Bi4As2S3 (No. 156) by r2SCAN+rVV10 → conventional cell volume 243.8 Å³, number of atoms in the cell 9
AlGaCuHf (No. 47) by hybrid DFT (HSE06) → volume of the unit cell 64.02 Å³, number of atoms in the cell 4
Ta5VCr2 (I4/mmm) by hybrid DFT (HSE06) → unit cell volume (Z = 2) 253.6 Å³
perovskite RhCaO3 by DFT (r2SCAN) → cell volume V 225.2 Å³, number of atoms in the cell 20
Y2SnSe4 (C2/m) by DFT (r2SCAN) → volume of the conventional unit cell 416.3 Å³, number of formula units Z 2
L12 Mn3Ge (Pm-3m) by PET-OMat-S (machine-learned potential) → unit cell volume 48.87 Å³, number of atoms in the cell 4
FeTiAs (No. 189) by DFT (PBEsol) → conventional cell volume (9 atoms) 117.6 Å³
ordered Zr0.5Ti0.5O2 (No. 12) by DFT (PBEsol) → volume of the unit cell 317.0 Å³, number of atoms in the cell 24
MgCNi3 (No. 221) by RPBE → unit cell volume (Z = 1) 57.07 Å³, volume per atom 11.41 Å³
AuIn2 (Pnma) by PET-OMat-S (machine-learned potential) → unit cell volume 283.0 Å³, number of atoms in the cell 12
CaNaF3 (No. 204) by DFT (r2SCAN) → conventional cell volume 597.6 Å³, number of formula units Z 8
Ag3Ge4Te8 (No. 12) by r2SCAN+rVV10 → unit cell volume (30 atoms) 777.0 Å³
Cu2OSe (No. 122) by hybrid DFT (HSE06) → volume of the conventional unit cell (Z = 4) 242.5 Å³, volume per atom 15.15 Å³
Ni2Hf (No. 139) by DFT (r2SCAN) → unit cell volume (6 atoms) 83.10 Å³, volume per atom 13.85 Å³
AlPt5Cr2 (No. 55) by DFT (r2SCAN) → cell volume (16 atoms) 234.9 Å³
KNCO (No. 160) by hybrid DFT (HSE06) → unit cell volume (hexagonal axes) 244.9 Å³, number of atoms in the cell 12